First-principles data

When Na3LiRu2O6 (C2/m) is calculated with r2SCAN, the convex hull distance ΔE_hull is 0.0 meV/atom, the cohesive energy is 4.46 eV atom⁻¹ and the ρ is 4.88 g/cm^3.
We ran r²SCAN+rVV10 on monoclinic AgInAl4Te8 (silver indium aluminum telluride) (C2) and found that its convex hull distance ΔE_hull is 0.0 meV/atom, its cohesive energy is 3.39 eV atom⁻¹, its ρ is 5.02 g/cm^3 and its DFT+SOC formation energy is -0.469 eV atom⁻¹.
When monoclinic BeCN2 (Cm) is calculated with r²SCAN+rVV10, the convex hull distance ΔE_hull is 117 meV/atom, the cohesive energy is 5.83 eV atom⁻¹ and the ρ is 2.30 g/cm^3.
When orthorhombic CsAgNpSe3 (cesium silver neptunium selenide) (Cmcm) is calculated with r²SCAN+rVV10, the convex hull distance ΔE_hull is 0.0 meV/atom, the cohesive energy is 4.18 eV atom⁻¹, the ρ is 6.63 g/cm^3 and the DFT+SOC formation energy is -1.342 eV atom⁻¹.
When tetragonal NaCd2AlO4 (sodium cadmium aluminum oxide) (I-42m) is calculated with r2SCAN, the convex hull distance ΔE_hull is 65 meV/atom, the cohesive energy is 4.24 eV atom⁻¹ and the ρ is 5.00 g/cm^3.
When C10H8Cl2N8Zn (Cc) is calculated with r²SCAN+rVV10, the convex hull distance ΔE_hull is 172 meV/atom, the cohesive energy is 4.94 eV atom⁻¹ and the ρ is 1.91 g/cm^3.
We ran r2SCAN on Ba3CeRu2O9 (P63/mmc) and found that its convex hull distance ΔE_hull is 0.0 meV/atom, its cohesive energy is 5.74 eV atom⁻¹ and its ρ is 6.74 g/cm^3.
We ran r²SCAN+rVV10 on RbLiPaS3 (P21/m) and found that its convex hull distance ΔE_hull is 30 meV/atom, its cohesive energy is 4.84 eV atom⁻¹, its ρ is 4.29 g/cm^3 and its DFT+SOC formation energy is -1.748 eV atom⁻¹.
We ran r²SCAN+rVV10 on triclinic (NH4)2Nd2(CO3)(C2O4)3·2H2O (P-1) (remark: 4f levels left out) and found that its convex hull distance ΔE_hull is 29 meV/atom and its ρ is 2.88 g/cm^3.
When monoclinic Cs2PuI2Cl4 (C2/m) is calculated with r²SCAN+rVV10, the convex hull distance ΔE_hull is 21 meV/atom, the cohesive energy is 3.54 eV atom⁻¹, the ρ is 4.52 g/cm^3 and the DFT+SOC formation energy is -2.061 eV atom⁻¹.
We ran r2SCAN on tetragonal K2TeF6 (P42/mnm) and found that its convex hull distance ΔE_hull is 76 meV/atom, its cohesive energy is 3.61 eV atom⁻¹, its ρ is 2.93 g/cm^3 and its DFT+SOC formation energy is -2.577 eV atom⁻¹.
We ran r2SCAN on Ba2Cd(BO3)2 (C2/m) and found that its convex hull distance ΔE_hull is 0.0 meV/atom, its cohesive energy is 5.84 eV atom⁻¹ and its ρ is 5.58 g/cm^3.
We ran r²SCAN+rVV10 on triclinic C21H12F3NO3 (P-1) and found that its convex hull distance ΔE_hull is 278 meV/atom, its cohesive energy is 5.44 eV atom⁻¹ and its ρ is 1.63 g/cm^3.
When trigonal MgHfCl6 (magnesium hafnium chloride) (P-31c) is calculated with r²SCAN+rVV10, the convex hull distance ΔE_hull is 0.0 meV/atom, the cohesive energy is 4.26 eV atom⁻¹, the ρ is 3.43 g/cm^3 and the DFT+SOC formation energy is -2.207 eV atom⁻¹.
We ran r²SCAN+rVV10 on LiAcNI (R3m) and found that its convex hull distance ΔE_hull is 26 meV/atom, its cohesive energy is 4.26 eV atom⁻¹, its ρ is 6.18 g/cm^3 and its DFT+SOC formation energy is -1.327 eV atom⁻¹.
When monoclinic KMgTiCl6 (potassium magnesium titanium chloride) (C2/c) is calculated with r²SCAN+U+rVV10, the convex hull distance ΔE_hull is 3 meV/atom and the ρ is 2.25 g/cm^3.
When RbNiAsCl6 (P312) is calculated with r²SCAN+U+rVV10, the convex hull distance ΔE_hull is 75 meV/atom and the ρ is 2.82 g/cm^3.
When triclinic ZnAl2Te2Se2 (P1) is calculated with r²SCAN+rVV10, the convex hull distance ΔE_hull is 17 meV/atom, the cohesive energy is 3.55 eV atom⁻¹, the ρ is 4.67 g/cm^3 and the DFT+SOC formation energy is -0.741 eV atom⁻¹.
When triclinic RbKSnSe3 (rubidium potassium tin selenide) (P-1) is calculated with r²SCAN+rVV10, the convex hull distance ΔE_hull is 2 meV/atom, the cohesive energy is 3.28 eV atom⁻¹, the ρ is 3.90 g/cm^3 and the DFT+SOC formation energy is -1.055 eV atom⁻¹.
When triclinic UBrCl4 (P-1) is calculated with r²SCAN+rVV10, the convex hull distance ΔE_hull is 3 meV/atom, the cohesive energy is 3.98 eV atom⁻¹, the ρ is 4.16 g/cm^3 and the DFT+SOC formation energy is -1.872 eV atom⁻¹.
When rhombohedral Li4Y3BiS8 (lithium yttrium bismuth sulfide) (R-3m) is calculated with r2SCAN, the convex hull distance ΔE_hull is 3 meV/atom, the cohesive energy is 4.59 eV atom⁻¹, the ρ is 3.80 g/cm^3 and the DFT+SOC formation energy is -1.778 eV atom⁻¹.
We ran r²SCAN+rVV10 on SiH2 (P21/m) and found that its convex hull distance ΔE_hull is 51 meV/atom, its cohesive energy is 3.12 eV atom⁻¹ and its ρ is 1.25 g/cm^3.
When monoclinic Cs3LaY2Se6 (cesium lanthanum yttrium selenide) (C2/m) is calculated with r²SCAN+rVV10, the convex hull distance ΔE_hull is 5 meV/atom, the cohesive energy is 4.68 eV atom⁻¹ and the ρ is 4.95 g/cm^3.
When monoclinic Ti3V2O9 (titanium vanadium oxide) (C2/c) is calculated with r²SCAN+U, the convex hull distance ΔE_hull is 14 meV/atom and the ρ is 4.45 g/cm^3. As measured, Ti3V2O9 (C2/c) has a density of 4.48 g/cm³ (schreyerite, calculated from X-ray cell).